r2SCAN+U+rVV10 shifted to the HSE06 gap run on InCrCl6 [C2] finished: refractive index at long wavelengths = 1.89, electronic permittivity = 3.57, refractive index at 589 nm = 1.94, birefringence at long wavelengths = 0.046, birefringence at 589 nm = 0.053, Abbe number = 26
r2SCAN shifted to the HSE06 gap run on La2TaO4Cl3 [No. 59] finished: refractive index at long wavelengths = 1.97, electronic permittivity = 3.87, refractive index at 589 nm = 2.01, birefringence at long wavelengths = 0.053, birefringence at 589 nm = 0.057, Abbe number = 37
r2SCAN shifted to the HSE06 gap run on Ba3Pa2As2O5 [I4/mmm] finished: refractive index at long wavelengths = 2.47, electronic permittivity = 6.11, refractive index at 589 nm = 2.91, birefringence at long wavelengths = 0.258, birefringence at 589 nm = 0.370, onset of direct absorption at 1 per μm = 2.13 eV
r2SCAN+U shifted to the HSE06 gap run on Rb2LiMoF6 [No. 225] finished: refractive index at long wavelengths = 1.57, electronic permittivity = 2.48, refractive index at 589 nm = 1.59, Abbe number = 64, onset of direct absorption at 1 per μm = 4.64 eV, calculated onset above band gap = 0.16 eV
r2SCAN shifted to the HSE06 gap run on Cu2ZrTeSeS [No. 12] finished: refractive index at long wavelengths = 3.29, electronic permittivity = 10.8, refractive index at 589 nm = 4.08, birefringence at long wavelengths = 0.192, birefringence at 589 nm = 0.914, onset of direct absorption at 1 per μm = 1.06 eV
r2SCAN+rVV10 shifted to the HSE06 gap run on Na3TmI6 [No. 5] finished: refractive index at long wavelengths = 1.92, electronic permittivity = 3.69, refractive index at 589 nm = 1.98, birefringence at long wavelengths = 0.006, birefringence at 589 nm = 0.007, Abbe number = 22
r2SCAN shifted to the HSE06 gap run on Ag2SiS3 [No. 9] finished: refractive index at long wavelengths = 2.45, electronic permittivity = 5.98, refractive index at 589 nm = 2.60, birefringence at long wavelengths = 0.064, birefringence at 589 nm = 0.071, onset of direct absorption at 1 per μm = 2.76 eV
r2SCAN+rVV10 shifted to the HSE06 gap run on Ca6SbAs3 [No. 36] finished: refractive index at long wavelengths = 2.82, electronic permittivity = 7.94, refractive index at 589 nm = 3.28, birefringence at long wavelengths = 0.097, birefringence at 589 nm = 0.297, onset of direct absorption at 1 per μm = 1.43 eV
r2SCAN shifted to the HSE06 gap run on Ba3MgRu2O9 [P63/mmc] finished: refractive index at long wavelengths = 2.31, electronic permittivity = 5.33, refractive index at 589 nm = 2.50, birefringence at long wavelengths = 0.162, birefringence at 589 nm = 0.297, onset of direct absorption at 1 per μm = 2.79 eV
r2SCAN+rVV10 shifted to the HSE06 gap run on MgZrCl6 [P-31c] finished: refractive index at long wavelengths = 1.84, electronic permittivity = 3.40, refractive index at 589 nm = 1.89, birefringence at long wavelengths = 0.023, birefringence at 589 nm = 0.025, Abbe number = 26
r2SCAN shifted to the HSE06 gap run on LiMnIO6 [P312] finished: refractive index at long wavelengths = 2.07, electronic permittivity = 4.27, refractive index at 589 nm = 2.13, birefringence at long wavelengths = 0.221, birefringence at 589 nm = 0.251, Abbe number = 22
r2SCAN+rVV10 shifted to the HSE06 gap run on ClO2F [No. 9] finished: refractive index at long wavelengths = 1.64, electronic permittivity = 2.70, refractive index at 589 nm = 1.67, birefringence at long wavelengths = 0.308, birefringence at 589 nm = 0.330, Abbe number = 35
r2SCAN+U shifted to the HSE06 gap run on K2NiPd2O6 [No. 12] finished: refractive index at long wavelengths = 2.31, electronic permittivity = 5.35, refractive index at 589 nm = 2.48, birefringence at long wavelengths = 0.359, birefringence at 589 nm = 0.450, Abbe number = 9.5
r2SCAN shifted to the HSE06 gap run on MgZnS2 [Pna21] finished: refractive index at long wavelengths = 2.12, electronic permittivity = 4.48, refractive index at 589 nm = 2.19, birefringence at long wavelengths = 0.014, birefringence at 589 nm = 0.016, Abbe number = 23
r2SCAN+rVV10 shifted to the HSE06 gap run on KGdSiTe4 [No. 4] finished: refractive index at long wavelengths = 2.66, electronic permittivity = 7.08, refractive index at 589 nm = 3.09, birefringence at long wavelengths = 0.204, birefringence at 589 nm = 0.415, onset of direct absorption at 1 per μm = 2.01 eV
r2SCAN+rVV10 shifted to the HSE06 gap run on NaSH·H2O [No. 12] finished: refractive index at long wavelengths = 1.60, electronic permittivity = 2.55, refractive index at 589 nm = 1.63, birefringence at long wavelengths = 0.056, birefringence at 589 nm = 0.063, Abbe number = 31
r2SCAN+rVV10 shifted to the HSE06 gap run on C6H6IN [No. 145] finished: refractive index at long wavelengths = 1.89, electronic permittivity = 3.57, refractive index at 589 nm = 1.95, birefringence at long wavelengths = 0.157, birefringence at 589 nm = 0.175, Abbe number = 20
r2SCAN+rVV10 shifted to the HSE06 gap run on SrAgBiTe3 [No. 11] finished: refractive index at long wavelengths = 3.40, electronic permittivity = 11.6, refractive index at 589 nm = 4.59, birefringence at long wavelengths = 0.137, birefringence at 589 nm = 0.552, onset of direct absorption at 1 per μm = 1.86 eV
r2SCAN shifted to the HSE06 gap run on BaSrCeZrO6 [P-1] finished: refractive index at long wavelengths = 2.01, electronic permittivity = 4.05, refractive index at 589 nm = 2.06, birefringence at long wavelengths = 0.019, birefringence at 589 nm = 0.020, Abbe number = 30
r2SCAN+rVV10 shifted to the HSE06 gap run on CsLi2PuBr6 [No. 146] finished: refractive index at long wavelengths = 1.76, electronic permittivity = 3.08, refractive index at 589 nm = 1.78, birefringence at long wavelengths = 0.010, birefringence at 589 nm = 0.011, Abbe number = 41
r2SCAN+U shifted to the HSE06 gap run on La2MgCrO6 [No. 2] finished: refractive index at long wavelengths = 2.17, electronic permittivity = 4.70, refractive index at 589 nm = 2.24, birefringence at long wavelengths = 0.140, birefringence at 589 nm = 0.188, onset of direct absorption at 1 per μm = 3.16 eV
r2SCAN+rVV10 shifted to the HSE06 gap run on Cs3AcV2S8 [No. 164] finished: refractive index at long wavelengths = 2.30, electronic permittivity = 5.28, refractive index at 589 nm = 2.66, birefringence at long wavelengths = 0.046, birefringence at 589 nm = 0.027, onset of direct absorption at 1 per μm = 2.34 eV
r2SCAN shifted to the HSE06 gap run on CaZn2(O2)(PO4)2 [No. 15] finished: refractive index at long wavelengths = 1.58, electronic permittivity = 2.50, refractive index at 589 nm = 1.60, birefringence at long wavelengths = 0.026, birefringence at 589 nm = 0.028, Abbe number = 47
r2SCAN+rVV10 shifted to the HSE06 gap run on Na3AmCl6 [No. 146] finished: refractive index at long wavelengths = 1.62, electronic permittivity = 2.63, refractive index at 589 nm = 1.64, birefringence at long wavelengths = 0.007, birefringence at 589 nm = 0.007, Abbe number = 44
r2SCAN shifted to the HSE06 gap run on NaBa4B10O18ClF2 [No. 14] finished: refractive index at long wavelengths = 1.64, electronic permittivity = 2.70, refractive index at 589 nm = 1.65, birefringence at long wavelengths = 0.014, birefringence at 589 nm = 0.014, Abbe number = 73
r2SCAN shifted to the HSE06 gap run on La2CF2 [No. 164] finished: refractive index at long wavelengths = 2.57, electronic permittivity = 6.61, refractive index at 589 nm = 2.97, birefringence at long wavelengths = 0.153, birefringence at 589 nm = 0.241, onset of direct absorption at 1 per μm = 1.62 eV
r2SCAN+U shifted to the HSE06 gap run on Li4MnPdO6 [No. 5] finished: refractive index at long wavelengths = 2.32, electronic permittivity = 5.39, refractive index at 589 nm = 2.44, birefringence at long wavelengths = 0.184, birefringence at 589 nm = 0.220, Abbe number = 14
r2SCAN shifted to the HSE06 gap run on Na8As2S [C2/m] finished: refractive index at long wavelengths = 2.51, electronic permittivity = 6.31, refractive index at 589 nm = 2.78, birefringence at long wavelengths = 0.080, birefringence at 589 nm = 0.273, onset of direct absorption at 1 per μm = 1.14 eV
r2SCAN+rVV10 shifted to the HSE06 gap run on RbSrErBr6 [P-31c] finished: refractive index at long wavelengths = 1.71, electronic permittivity = 2.92, refractive index at 589 nm = 1.74, birefringence at long wavelengths = 0.012, birefringence at 589 nm = 0.012, Abbe number = 33
r2SCAN+rVV10 shifted to the HSE06 gap run on RbNaPu2Br8 [P2/m] finished: refractive index at long wavelengths = 1.72, electronic permittivity = 2.95, refractive index at 589 nm = 1.74, birefringence at long wavelengths = 0.076, birefringence at 589 nm = 0.083, Abbe number = 39
r2SCAN+rVV10 shifted to the HSE06 gap run on Cs2HgPdCl6 [No. 139] finished: refractive index at long wavelengths = 2.09, electronic permittivity = 4.37, refractive index at 589 nm = 2.40, birefringence at long wavelengths = 0.171, birefringence at 589 nm = 0.473, onset of direct absorption at 1 per μm = 2.41 eV
r2SCAN shifted to the HSE06 gap run on Ba3Lu2Zn5O11 [No. 216] finished: refractive index at long wavelengths = 1.93, electronic permittivity = 3.72, refractive index at 589 nm = 1.97, Abbe number = 33, onset of direct absorption at 1 per μm = 3.95 eV, calculated onset above band gap = 0.01 eV